Computed values

With r2SCAN, we obtain for Cu₈Ge (I4/mmm) a cell volume (18 atoms) of 213.1 Å³.

Calculations on PdNi₄ (I4/m) with PBEsol yield a volume of the conventional unit cell (10 atoms) of 113.0 Å³.

With r2SCAN, we obtain for Li₂Be₈C₃N₂ (R3̄m) a unit cell volume (hexagonal axes, 45 atoms) of 309.1 Å³.

With r2SCAN, we obtain for ordered Cd₀.₅Zn₀.₅GeAs₂ (I4̄) a volume of the conventional unit cell of 382.2 Å³ and a number of atoms in the cell of 16.

With PBE+D3(BJ), we obtain for PtNbS₂Se₂ (P3m1) a volume of the conventional unit cell of 116.0 Å³, a number of formula units Z of 1 and a volume per atom of 19.33 Å³.

Calculations on Ga2AlN3 (P63mc) with PBE+D3(BJ) yield a conventional cell volume (Z = 2) of 134.9 Å³.

With PBEsol, we obtain for Co2Zn2N (P4/mmm) a conventional cell volume of 54.10 Å³ and a number of formula units Z of 1.

With r2SCAN, we obtain for Li₂ZnSnS₄ (I4̄) a volume of the conventional unit cell (Z = 2) of 340.4 Å³.

With PBEsol, we obtain for TaWGe₂Si₂ (C2) a cell volume V (12 atoms) of 176.7 Å³.

With MS0, we obtain for PbZn4Te5 (I-4m2) a conventional cell volume (20 atoms) of 628.0 Å³.

Calculations on ordered Cd₀.₈Zn₀.₂Se (I4̄m2) with Stillinger-Weber (force field) yield a unit cell volume (20 atoms) of 532.4 Å³.

Calculations on TlReO₄ (thallous perrhenate) (P2₁3) with r2SCAN yield a unit-cell volume (24 atoms) of 456.5 Å³.

With r2SCAN, we obtain for Ca₂MgZn₂ (P4/mbm) a unit-cell volume (Z = 2) of 253.5 Å³.

With r2SCAN+rVV10, we obtain for C₁₀H₁₈Cl₄CuN₄ (P1̄) a conventional cell volume of 783.7 Å³ and a number of formula units Z of 2.

With PBE0, we obtain for GaPSSe3 (P1) a cell volume (6 atoms) of 156.6 Å³.

Calculations on TiMoN (I4₁md) with PET-MAD-S 1.6 (machine-learned potential) yield a unit-cell volume of 144.7 Å³ and a number of formula units Z of 4.